First-principles data

Crystal  Symmetry  Method  Remark  Total spin moment per formula unit [μB]
CuHgSeI  P2/m  HSE06+D3  -  0.00
BaCaO2  P63mc  r2SCAN  -  0.00
MnCoBi3  Cmmm  SOGGA11  another spin order may be lower  3.84
Ni3Te4  R-3m  r²SCAN+rVV10  -  0.00
Li2AuCl3  R-3m  r2SCAN  -  0.00
Eu2MgH6  P-3m1  r2SCAN  -  14.00
Na2CdS2  Ibam  r²SCAN+rVV10  -  0.00
TiW17S36  P-6m2  vdW-DF3-opt2  -  0.00
ZrCl (zirconium monochloride)  P-3m1  vdW-DF3-opt2  -  0.00
TiVCoAl  F-43m  HSE06  doubtful  3.0
Na3Ni2O5  P21/m  r²SCAN+U  the magnetic order is undecided  1.0
NbCoNiAl  F-43m  LDA  -  0.00